Simulation summary

hexagonal Ge3 Ti5 in #193 by r2SCAN-L → conventional cell volume (16 atoms) 256.6 Å³
triclinic Nb2 Pd1 S4 in #2 by r2SCAN → conventional cell volume 124.0 Å³, number of formula units Z 1
rhombohedral Bi1 Fe1 La1 O6 Sc1 in #146 by MACE-MPA-0 (machine-learned potential) (remark: not the ground state) → conventional cell volume (hexagonal axes, Z = 3) 400.7 Å³
cubic Se2 Si1 in #227 by AM05 → conventional cell volume (24 atoms) 1191 Å³
C18H10Te4 in P-1 by r2SCAN+D3(BJ) → conventional cell volume 415.2 Å³, number of atoms in the cell 32
RhPdO2 in R-3m by AM05 → conventional cell volume (hexagonal axes) 142.4 Å³, number of formula units Z 3
ZnSeS2 in Ama2 by r2SCAN → conventional cell volume 373.1 Å³, number of atoms in the cell 16
BAlPSb in Pmm2 by r2SCAN → conventional cell volume (4 atoms) 75.53 Å³
monoclinic Al3 Ga4 N4 P3 in #8 by PBEsol → conventional cell volume 401.6 Å³, number of formula units Z 2
cubic Ba1 Hf1 O6 Sr1 Ti1 in #216 by PW91 → conventional cell volume 542.8 Å³, number of formula units Z 4
rhombohedral Co4 Ga3 Mn1 in #166 by HISS (remark: doubtful) → conventional cell volume (hexagonal axes) 331.2 Å³, number of atoms in the cell 24
cubic Mn1 Ni1 Rh1 Sn1 in #216 by r2SCAN → conventional cell volume (16 atoms) 235.1 Å³